Calculated properties

## tetragonal YPtSi3 (yttrium platinum silicide) (I4mm, no. 107)
isotropic Eliashberg theory in r²SCAN results
r2SCAN superconducting transition temperature from isotropic Eliashberg theory: 5.4 K

## cubic KW2O6 (potassium tungsten oxide) (Fm-3m, no. 225)
isotropic Eliashberg theory in r²SCAN results
r2SCAN superconducting transition temperature from isotropic Eliashberg theory: 0.0 K

## tetragonal Sc-Zr compound ScZr (P4/mmm, no. 123)
isotropic Eliashberg theory in r²SCAN results
r2SCAN superconducting transition temperature from isotropic Eliashberg theory: 5.2 K

## tetragonal Nb-Ga compound NbGa3 (I4/mmm, no. 139)
isotropic Eliashberg theory in r²SCAN results
r2SCAN superconducting transition temperature from isotropic Eliashberg theory: 0.0 K

## ThPb3 (Pm-3m)
isotropic Eliashberg theory in r²SCAN results
r2SCAN superconducting transition temperature from isotropic Eliashberg theory: 3.9 K
experiment: superconducting temperature = 5.5 K (L1_2)

## CaYRu4Si4 (P4/mmm)
isotropic Eliashberg theory in r²SCAN results
r2SCAN superconducting transition temperature from isotropic Eliashberg theory: 0.0 K

## Zr5Ge3 (P63/mcm)
isotropic Eliashberg theory in r²SCAN results
r2SCAN superconducting transition temperature from isotropic Eliashberg theory: 0.0 K

## YNb4TcOs4 (P4/mmm)
isotropic Eliashberg theory in r²SCAN results
r2SCAN superconducting transition temperature from isotropic Eliashberg theory: 1.9 K

## KPtTl (Pnma)
isotropic Eliashberg theory in r²SCAN results
r2SCAN superconducting transition temperature from isotropic Eliashberg theory: 0.0 K

## Hf6RuSb2 (P-62m)
isotropic Eliashberg theory in r²SCAN results
r2SCAN superconducting transition temperature from isotropic Eliashberg theory: 3.0 K

## hexagonal Mo2Al3B10 (molybdenum aluminum boride) (P6/mmm, no. 191)
isotropic Eliashberg theory in r²SCAN results
r2SCAN superconducting transition temperature from isotropic Eliashberg theory: 9.8 K